Simulation summary

Ag3PO4 (space group P-43n) | HSE | theoretical least direct gap 1.91 eV